Simulation summary

Crystal; Symmetry; System; Method; Remark; Result
Ba2BiSbO6; R-3; holes; HSE06 + SOC; -; "S at carrier concentration 1e+18 cm⁻³ and T = 900 K 730 μV/K; S at carrier concentration 1e+19 cm⁻³ and T = 900 K 532 μV/K; S at carrier concentration 1e+20 cm⁻³ and T = 900 K 334 μV/K; S at carrier concentration 1e+21 cm⁻³ and T = 900 K 137 μV/K"
triclinic C10H14N2O4S; P-1; -; r2SCAN+rVV10; -; ΔHf -0.34 eV/atom
Ti3S3SeTe2; P31m; -; HSE06+D3(BJ); -; ΔHf -1.29 eV/atom
tetragonal V5Si3 (110) with a fcc Pt (110) overlayer, fit 2; -; -; r2SCAN+rVV10; -; "work of separation 5.44 J m⁻²; closest atomic contact across the interface 2.29 Å; ΔΦ (film relative to the substrate) 1.31 eV"
orthorhombic Ca2Ni2Au; Immm; -; r2SCAN meta-GGA; -; "absorption cross section per particle volume (C_abs/V) for a small sphere immersed in water, 400 to 700 nm 18 μm²/μm³; absorption cross section per particle volume (C_abs/V) for a small sphere immersed in water, 700 to 1350 nm 6.8 μm²/μm³"
orthorhombic SiH3I; Pmn21; at a pressure of 4.5 GPa; DFT-LDA; without LO-TO splitting; ω_max(Γ) 2185 1/cm
orthorhombic Ti3Sn7O20; Cmmm; -; r2SCAN meta-GGA; -; "pressure shift rate of the highest-frequency vibrational mode 5.8 cm-1/GPa; mode Grüneisen parameter of the highest-frequency phonon 1.61; γ_min for phonon modes with ω ≥ 50 cm-1 -5.6; bulk modulus 212 GPa"
In4GaBi; P4/mmm; -; r2SCAN meta-GGA; -; "mean Bader effective charge QB of In 0.09 e; mean Bader effective charge QB of Ga -0.12 e; mean Bader effective charge QB of Bi -0.24 e"
Co9Ag7; P3m1; -; DFT (PBEsol); -; ΔHf 0.29 eV/atom
orthorhombic La3Bi7; Cmmm; -; r2SCAN+rVV10; -; "mean Bader atomic volume of lanthanum 24.5 Å^3; mean Bader atomic volume of bismuth 34.4 Å^3"
rhombohedral ordered Sr0.75Ca0.25Si2; R32; -; r2SCAN meta-GGA; -; "partial DOS of Sr 4d states at EF per eV and Sr atom 0.11; partial DOS of Ca 3d states at EF per eV and Ca atom 0.084; partial DOS of Si 3p states at EF per eV and Si atom 0.092"
C14H16N2O2; P21; -; r2SCAN+rVV10; -; ΔHf -0.17 eV/atom
Cs2HgIBr3; P21/m; -; r2SCAN+rVV10 shifted to the HSE06 gap; -; "zero-frequency electronic refractive index 1.85; high-frequency dielectric constant ε∞ 3.43; real refractive index (589 nm) 1.92; birefringence in the long-wavelength limit 0.087; optical anisotropy Δn (589 nm) 0.098; Abbe no. 17"
tetragonal SrAuIn2Ge; I4mm; [110] axis strained by +1%, remaining dimensions unchanged; r2SCAN meta-GGA; without LO-TO splitting; ω_max(Γ) 196 1/cm
Sr5CaCd4; P4/mmm; -1% biaxial strain in the (001) plane; r2SCAN meta-GGA; -; cell volume per atom 35.7 Å³ per atom
Sc2Au4ZnSn; R-3m; -; r2SCAN meta-GGA; -; resistivity–mean free path product along the worst axis 14.5 ×10⁻¹⁶ Ω m²
triclinic CsAg2HgF8; P-1; -; r2SCAN meta-GGA; -; "minimum silver–fluorine bond distance d_min 1.96 Å; minimum mercury–fluorine bond distance d_min 2.27 Å; minimum cesium–fluorine bond distance d_min 2.89 Å"
Ba2FeBiO6; Fm-3m; -; PBEsol+DMFT; not the ground state; "largest persistent d-electron local moment in the paramagnet 3.393 μ_B; largest instantaneous d-electron local moment 3.594 μ_B"
Cs2Ge2Te5; C2/c; (31-1) surface; r2SCAN+rVV10; -; E_surf 0.23 J m⁻²
rhombohedral Ni2FeSbO6; R3; 121Sb Mössbauer effect; r2SCAN meta-GGA; -; "isomeric shift of Sb referred to InSb 7.21 mm/s; quadrupolar coupling constant at the Sb nucleus -0.95 mm/s; EFG tensor eigenvalue Vzz for Sb 2.17 ×10²¹ V/m²; asymmetry parameter η of the Sb EFG tensor 0.00"
Ba2I3Br; P-3m1; -; HSE06 hybrid DFT; -; "unit-cell edge length a 5.905 Å; c lattice constant 8.098 Å; density ρ 4.993 g/cm^3; ⟨dNN⟩ 3.587 Å"
tetragonal Y3Si6N11; P4bm; -; r2SCAN + SOC; -; "energy separation of the spin-split valence bands 0.00 meV; spin-orbit-induced spin splitting in the conduction band 1 meV"
hexagonal K6HgSe4; P63mc; -; r2SCAN and r2SCAN+rVV10; -; total (electronic + ionic) dielectric constant 7.5
monoclinic K3VO3S; P21/m; substitutional fluorine on the sulfur site; r2SCAN with HSE06 band edges; -; PL FWHM (300 K, hole capture, initial charge 0) 0.76 eV
Sn2RuSe6; C2/m; -; r2SCAN+rVV10; -; "density ρ 6.19 g/cm^3; decomposition energy (negative if stable) 248 meV atom⁻¹; cohesive energy 3.55 eV/atom; DOS at the Fermi level 0.42 per eV per atom"
trigonal potassium hexafluorostannate(IV) (K2SnF6); P-3m1; -; LAK; -; calculated direct band gap 6.428 eV
orthorhombic Ba2GeSe4; Ama2; -; r2SCAN+rVV10; -; "E_above_hull 37 meV atom⁻¹; cohesive energy 4.33 eV/atom; density ρ 4.91 g/cm^3"
Mn2Pd9As; P4/mmm; -; r2SCAN meta-GGA; -; m(Mn) 4.18 μ_B
LaPdIn; Pnma; -; r2SCAN meta-GGA; -; "EFG tensor eigenvalue Vzz for La 7.97 ×10²¹ V/m²; asymmetry parameter η of the La EFG tensor 0.57; La quadrupolar coupling constant CQ (absolute value) 39.7 MHz; frequency of the uppermost La NQR line 8.22 MHz; EFG tensor eigenvalue Vzz for Pd 15.7 ×10²¹ V/m²; asymmetry parameter η of the Pd EFG tensor 0.06"
BaW0.25Mo0.75O4; I41/a; configurationally random alloy; HSE06 hybrid DFT; -; "calculated band gap including spin-orbit coupling 5.63 eV; calculated band gap bowing parameter 0.80 eV"
tetragonal TaPd2Ni; P4/mmm; -3.6% biaxial strain in (001), no Poisson relaxation; r2SCAN+rVV10; -; "DOS near EF (about ±0.2 eV) 1.183 states/eV per atom; Fermi velocity averaged over the Fermi surface 2.200 10⁵ m/s; spin polarisation in the vicinity of the Fermi level 40.08 %; largest local magnetic moment (spin contribution) 0.276 μ_B; strain energy Es 67.17 meV atom⁻¹; mean biaxial stress (tension positive) -23.20 GPa"
monoclinic tin sesquisulfide (Sn2S3); P21/m; -; r2SCAN+rVV10; -; "mean Bader effective charge QB of Sn 1.38 e; mean Bader effective charge QB of S -0.92 e"